Simulation summary

BaZrSnO5 in I-4m2, tetragonal was studied in r²SCAN, where its magnetic moment equals 0.00 μB per formula unit.
PbCO3 (lead carbonate) in P212121, orthorhombic was studied in r²SCAN, where its total spin moment equals 0.00 μB/formula unit.
MnGe2O5 in P-1, triclinic was studied in TASK (remark: not the ground state), where its magnetic moment equals 5.00 μB per formula unit.
WMn2Pt5 in Cmmm was studied in r²SCAN, where its net magnetic moment equals 6.91 μB/formula unit.
LaMn2GeN in Cmcm, orthorhombic was studied in r²SCAN, where its net magnetic moment equals 0.00 μB/formula unit.
thiospinel CuIr2S4 in Fd-3m was studied in r²SCAN, where its net moment per formula unit equals 0.00 μB.
Within r²SCAN, ZrTiCr2Ge2 in P-62m, hexagonal is found to have a total spin moment of 3.79 μB per formula unit.
MnPt2CoB2 in Cm was studied in revPBE (remark: another spin order may be lower), where its total spin moment equals 4.29 μB per formula unit.